[r2SCAN meta-GGA] AsCs3F6 (C2/m): unit cell volume = 905.6 Å³, number of atoms in the cell = 40
[r2SCAN meta-GGA] Ba2Al3GaSe8 (Pm): volume of the conventional unit cell = 409.7 Å³, number of atoms in the cell = 14, volume per atom = 29.26 Å³
[r2SCAN meta-GGA] NiS4Ta5 (Aem2): unit cell volume (40 atoms) = 692.8 Å³, volume per atom = 17.32 Å³
[HSE06 hybrid DFT] MgSe4SiTl2 (I-42m): cell volume V = 435.2 Å³, number of atoms in the cell = 16